Simulation summary

formula & symmetry & functional & result \\
\hline
orthorhombic Rb$_3$AlAs$_2$ & Ibam, #72 & r2SCAN+rVV10 & abs(C$_Q$) for As 74.8 MHz; frequency of the uppermost As NQR line 37.4 MHz \\
NbVGaC & P-3m1 & r2SCAN meta-GGA & abs(C$_Q$) for V 0.669 MHz; frequency of the uppermost V NQR line 0.143 MHz; gallium electric field gradient (V$_{zz}$) -13.3 ×10²¹ V/m²; gallium electric field gradient (EFG) asymmetry parameter 0.00; abs(C$_Q$) for Ga 54.9 MHz; frequency of the uppermost Ga NQR line 27.4 MHz \\
hexagonal SrAuAs & P6$_3$/mmc, #194 & r2SCAN meta-GGA & abs(C$_Q$) for As 123 MHz; frequency of the uppermost As NQR line 61.4 MHz \\
orthorhombic Na$_2$CoS$_2$ & Ibam, #72 & r2SCAN meta-GGA & abs(C$_Q$) for Co 11.3 MHz; frequency of the uppermost Co NQR line 2.42 MHz; sulfur electric field gradient (V$_{zz}$) -4.70 ×10²¹ V/m²; sulfur electric field gradient (EFG) asymmetry parameter 0.28; abs(C$_Q$) for S 7.89 MHz; frequency of the uppermost S NQR line 4.00 MHz \\
Li2MgHfS4 & I-4m2 & r2SCAN meta-GGA & abs(C$_Q$) for Hf 2088 MHz; frequency of the uppermost Hf NQR line 447 MHz \\
orthorhombic LaIn$_2$S$_4$ & Cmcm, #63 & r2SCAN meta-GGA & abs(C$_Q$) for In 161 MHz; frequency of the uppermost In NQR line 26.8 MHz \\
monoclinic Y$_4$Cu$_2$S & C2/m, #12 & r2SCAN meta-GGA & abs(C$_Q$) for S 1.36 MHz; frequency of the uppermost S NQR line 0.688 MHz \\
trigonal HfTiCl$_6$ & P-31c, #163 & r2SCAN+U+rVV10 & abs(C$_Q$) for Ti 26.5 MHz; frequency of the uppermost Ti NQR line 5.67 MHz; chlorine electric field gradient (V$_{zz}$) -6.51 ×10²¹ V/m²; chlorine electric field gradient (EFG) asymmetry parameter 0.47; abs(C$_Q$) for Cl 12.9 MHz; frequency of the uppermost Cl NQR line 6.66 MHz \\